First-principles data

Crystal & Space group & Method & Remark & Result \\
\hline
rock-salt gallium monophosphide & Fm-3m, no. 225 & TM & - & average DOS within approximately ±0.2 eV of the Fermi level 0.515 states/eV per atom; mean Fermi velocity ⟨v_F⟩ 8.119 10⁵ m/s \\
Ti2NiRh & P4/mmm & DFT-r2SCAN & metallic, and in good metals electrons carry most of the heat & longitudinal wave velocity 5.63 km/s; transverse wave speed c_T 2.38 km/s; v_m 2.70 km/s; Debye temperature θ_D 333 K; amorphous limit of the lattice thermal conductivity 0.99 W m⁻¹ K⁻¹ \\